Computed values

Task: estimate the r2SCAN result for Sc<sub>9</sub>Zr<sub>4</sub>Al<sub>11</sub> (#65).
Answer: ħω_p 2.06 eV, rms band velocity at the Fermi level 2.40 ×10⁵ m/s, ρλ 30.7 ×10⁻¹⁶ Ω m², min. plasma freq. 1.59 eV, maximum plasma energy ħω_p 2.49 eV and ρλ product along the best axis 23.1 ×10⁻¹⁶ Ω m²

Q: What does r2SCAN give for Zr<sub>2</sub>MoB<sub>6</sub> (#191)?
A: The ħω_p is 5.79 eV, the rms band velocity at the Fermi level is 6.58 ×10⁵ m/s, the ρλ is 10.1 ×10⁻¹⁶ Ω m², the min. plasma freq. is 5.55 eV, the maximum plasma energy ħω_p is 5.91 eV and the ρλ product along the best axis is 9.99 ×10⁻¹⁶ Ω m².